Computed values

r2SCAN+rVV10 gives Tl2CrO4 in Pnma, #62 a total spin moment of 0.00 μB per formula unit.